Simulation summary

1. brannerite-type zinc metavanadate, native vanadium interstitial: DD-RSH-CAM (remark: further charges may be stable) (5+/4+) transition level above the valence band 1.51 eV, (5+/4+) transition level below the conduction band 3.36 eV, (4+/3+) transition level above the valence band 1.61 eV, (4+/3+) transition level below the conduction band 3.25 eV, (3+/2+) triple donor level above the valence band 1.69 eV, (3+/2+) triple donor level below the conduction band 3.18 eV